Crystal & Space group & System & Functional & Remark & Result \\
\hline
Y8Te3Se3S & R-3m & - & r2SCAN+rVV10 & - & centroid of the occupied Se 4p PDOS (EF = 0) -5.42 eV; 3p orbital population per S atom (occupied states) 4.5; centroid of the occupied S 3p PDOS (EF = 0) -5.77 eV \\
BaNi2As2 & C2/c & - & r2SCAN meta-GGA & - & electric field gradient Vzz at Ba -2.20 ×10²¹ V/m²; barium electric field gradient (EFG) asymmetry parameter 0.32; Ba NQCC (absolute value) 12.6 MHz; highest nuclear quadrupole resonance frequency of barium 6.40 MHz; electric field gradient Vzz at Ni 2.75 ×10²¹ V/m²; nickel electric field gradient (EFG) asymmetry parameter 0.97 \\
CuPO3 & C2/m & - & r2SCAN meta-GGA & - & energy above the convex hull 154 meV per atom; cohesive energy (E_coh) 4.78 eV per atom; calculated density 3.42 g/cm^3 \\
Cu3Pd3Au6In4 & Fmmm & - & PET-OMAD-S (machine-learned potential) & doubtful: the cell and its end members may not have kept one structure & energy relative to the composition-weighted average of Pd3Au3In2 and Cu3Au3In2 in their Pmmm forms -5.415 meV per atom \\
FeN3O3Br & P63mc & at p = 1 GPa & rVV10 & doubtful & effective mass of electrons 4.87 m_0 \\
YGa2BO6 & C2/c & holes in the valence band & HSE06 + SOC & - & maximum power factor divided by relaxation time at room temperature 12 ×10¹⁰ W/(m K² s); maximum power factor divided by relaxation time at 600 K 21 ×10¹⁰ W/(m K² s); maximum power factor divided by relaxation time at 900 K 22 ×10¹⁰ W/(m K² s) \\
C12H8Cl2N2 & P21/c & - & r2SCAN+rVV10 shifted to the HSE06 gap & - & principal refractive index at 589 nm (axis inclined 18° to c) 1.95; refractive index along the b axis at 589 nm 2.32; 589 nm refractive index along an indicatrix axis inclined at 17° to a 2.35 \\
Zn2Sn2As3P & C2 & (001)-oriented surface, terminated by half a plane of As over Zn, from the bulk band edges & r2SCAN+rVV10 & - & conduction band minimum below the vacuum level 4.2 eV \\
Mg2Zn4Se3Te3 & P3m1 & fixed Cd2Zn4Se3Te3 cell & HSE06 hybrid DFT & - & calculated bandgap energy 1.5 eV \\
monoclinic Ba2BiTaO6 & - & Cr replacing Bi (Cr_Bi), 1 in every 4 substituted & r2SCAN meta-GGA & - & lattice parameter a 10.40 angstrom; lattice parameter b 5.981 angstrom; unit-cell edge length c 6.024 angstrom; mean distance between the dopant and its 6 nearest neighbours 2.113 angstrom; relative change in mean atomic volume -3.443 % \\
AmS2 & P21/c & - & r2SCAN meta-GGA & - & magnitude of the Am spin magnetic moment with spin-orbit coupling 5.73 Bohr magnetons; magnitude of the S spin magnetic moment with spin-orbit coupling 0.11 Bohr magnetons; spin contribution to the total magnetic moment with SOC 5.84 μB per formula unit \\
Hf3VFe4 & P4/mmm & - & r2SCAN + SOC & - & spin magnetization 0.23 T \\
BaSm2CoO5 & Immm & - & r2SCAN+U & - & elastic tensor component C44 41.7 GPa; elastic tensor component C55 85.7 GPa; elastic tensor component C66 39.1 GPa \\
MgCoNi & Imma & - & r2SCAN meta-GGA & - & volume 13 Å³ per atom \\
In (101) in contact with ScN (001) & - & - & r2SCAN+rVV10 & this method failed its lab check & ideal work of separation (W_sep) 1.05 J m-2; Wad (capped at 2γ_metal) 1.03 J m-2; Young–Dupré contact angle 0 degrees \\
SrCa2Au3 & P4/mmm & (101) surface, 10.3 Å film & rev-vdW-DF2 & doubtful: it includes the strain energy of another functional's geometry & specific surface energy 0.9 J m-2 \\
Ge (100) (Fd-3m)/AgCl (100) (Fm-3m) & - & - & r2SCAN+rVV10 with HSE06 band edges & - & band offset VBM(Ge) − VBM(AgCl) 1.01 eV; band offset CBM(Ge) − CBM(AgCl) -0.68 eV \\
K2Ag2PuSe4 & C2/m & - & r2SCAN+rVV10 & - & effective mass of electrons 7.10 m_0 \\
PdAuAl2 & Fm-3m & - & TM & - & volume 15 Å³ per atom \\
PdAg2F & P-6m2 & - & r2SCAN meta-GGA & - & reflectance (λ = 450 nm) 32 %; reflectance (λ = 550 nm) 38 %; reflectance (λ = 633 nm) 44 %; reflectance (λ = 650 nm) 46 % \\
PbY2I2 & R-3m & - & r2SCAN+rVV10 shifted to the HSE06 gap & - & calculated absorption onset relative to the band gap 0.59 eV; direct absorption onset at α = 10 μm⁻¹ 0.99 eV; α_dir(589 nm) 19 per μm; photovoltaic efficiency limit of a 0.5 μm film from direct optical transitions 6.5 % \\
CaSe2 & I4/mcm & - & r2SCAN meta-GGA & - & shear modulus G 30.6 GPa; Young's modulus 76.5 GPa; Poisson's ratio (μ) 0.25; calculated density 4.46 g/cm^3; bulk modulus B 49.9 GPa; universal elastic anisotropy index 1.8 \\
Fm-3m Co2MnSi(110) on Amm2 KNbO3(010) & - & - & r2SCAN+rVV10 with HSE06 band edges & this method failed a lab check: a barrier's change between two metals on one substrate & n-type Schottky barrier -0.09 eV; p-type Schottky barrier 3.38 eV \\
La3AgGeS7 & P63 & evaluated at temperature T = 600 K & r2SCAN meta-GGA & - & κph 1.1 W/m-K; phonon thermal conductivity of the isotopically pure crystal 1.1 W/m-K; lattice thermal conductivity κL for 100 nm grains 0.96 W/m-K; lattice contribution to the thermal diffusivity 0.65 mm²/s; volumetric heat capacity at constant volume 1.73 MJ/(m³ K); heat-capacity-weighted mean anharmonic linewidth relative to frequency (%) 4.2 \\